ZrTe5 (space group No. 63), at 600 K by r²SCAN+rVV10 → lattice thermal conductivity within one 100 nm grain (a) 1.6 W/(m K), lattice thermal conductivity within one 100 nm grain (b) 0.24 W/(m K), lattice thermal conductivity within one 100 nm grain (c) 0.81 W/(m K)